Simulation summary

PtCoGeSi [Pmc21] by PBE => unit-cell volume 114.5 Å³, number of formula units Z 2, volume per atom 14.31 Å³
Mo5W4 [P-3m1] by OFR2 => cell volume 140.3 Å³, number of formula units Z 1
InAg7O4 [C2/m] by MACE-MPA-0 (machine-learned potential) => cell volume V (Z = 2) 456.5 Å³, volume per atom 19.02 Å³
zinc-blende AlP [F-43m] by LDA => volume of the unit cell 160.4 Å³, number of atoms in the cell 8